triclinic CuC<sub>2</sub>S<sub>2</sub>O<sub>6</sub>F<sub>6</sub> [P-1, triclinic]
functional: r2SCAN+rVV10 shifted to the HSE06 gap
n (λ = 589 nm, E at 33° to c): 1.50
principal refractive index at 589 nm (55° from b): 1.56
index of refraction at 589 nm along a principal axis tilted 21° from a: 1.59